Computed values

Task: estimate the GGA-PBEsol result for BeAg2SnTe4 [I-4].
Answer: volume of the unit cell (16 atoms) 468.9 Å³

Q: What does GGA-PBEsol give for AgGaS2 [R3m]?
A: The volume of the unit cell (hexagonal axes) is 222.7 Å³ and the number of formula units Z is 3.

Q: What does r²SCAN give for magnesium metagermanate [Pna21]?
A: The volume of the unit cell (Z = 4) is 183.6 Å³.

Q: What does r²SCAN+rVV10 give for NiAs-type nickel(II) telluride [P63/mmc]?
A: The unit-cell volume (Z = 2) is 72.04 Å³.

Task: estimate the r²SCAN result for Nb14FePt [P4/mmm].
Answer: volume of the conventional unit cell (Z = 1) 277.6 Å³

Task: estimate the PET-OMat-S (machine-learned potential) result for TiMoIr4 [F-43m].
Answer: conventional cell volume 380.4 Å³ and number of formula units Z 4

Task: estimate the MACE-MPA-0 (machine-learned potential) result for TlFeO3 [R-3c].
Answer: volume of the unit cell (hexagonal axes) 368.8 Å³ and number of atoms in the cell 30

Task: estimate the PET-OMat-S (machine-learned potential) result for PtInPb [Imma].
Answer: unit cell volume 279.2 Å³ and number of formula units Z 4

Task: estimate the r²SCAN+rVV10 result for Hg3ZnS4 [Cm].
Answer: conventional cell volume 381.7 Å³ and number of formula units Z 2

Q: What does GGA-PBEsol give for InAl4P3As2 [Imm2]?
A: The unit-cell volume is 446.6 Å³ and the number of formula units Z is 2.

Q: What does rev-vdW-DF2 give for WTa2S4Se2 [P3m1]?
A: The unit-cell volume (Z = 1) is 183.0 Å³.

Q: What does MACE-MPA-0 (machine-learned potential) give for AuCu3-type YIn3 [Pm-3m]?
A: The volume of the conventional unit cell is 100.5 Å³ and the number of atoms in the cell is 4.

Q: What does PET-MAD-S 1.6 (machine-learned potential) give for La2Os4Ga3CuC2 [I4mm]?
A: The unit-cell volume is 382.8 Å³ and the number of atoms in the cell is 24.

Task: estimate the r²SCAN+D3(BJ) result for Sr3Bi2O [Cmcm].
Answer: volume of the unit cell (Z = 4) 731.3 Å³

Q: What does r²SCAN+rVV10 give for Cs4SeBr2 [I41/amd]?
A: The unit cell volume (Z = 4) is 1341 Å³.

Task: estimate the SCAN result for alpha-cesium lead iodide.
Answer: volume of the unit cell (5 atoms) 252.4 Å³

Q: What does r²SCAN give for Heusler Pd2TiSn?
A: The unit cell volume (16 atoms) is 265.9 Å³.

Task: estimate the r²SCAN result for Mg4RuIrSn2 [P-6m2].
Answer: unit-cell volume 153.9 Å³, number of atoms in the cell 8 and volume per atom 19.24 Å³

Task: estimate the GGA-PBEsol result for IrGe [Pnma].
Answer: cell volume V 123.4 Å³, number of formula units Z 4 and volume per atom 15.42 Å³

Task: estimate the OFR2 result for ZrIrPdAl [F-43m].
Answer: cell volume 255.9 Å³ and number of formula units Z 4

Task: estimate the PBEsol+SOC result for MgPtCuTl [F-43m].
Answer: unit cell volume 264.3 Å³ and number of formula units Z 4

Q: What does r²SCAN+rVV10 give for NbSn2S6 [P-3m1]?
A: The cell volume V is 196.7 Å³, the number of formula units Z is 1 and the volume per atom is 21.85 Å³.

Q: What does r²SCAN give for MgRhIn5 [P4/mmm]?
A: The unit cell volume is 157.6 Å³ and the number of formula units Z is 1.

Q: What does r²SCAN+D4 give for TiTe5 [Cmcm]?
A: The unit-cell volume is 776.2 Å³, the number of formula units Z is 4 and the volume per atom is 32.34 Å³.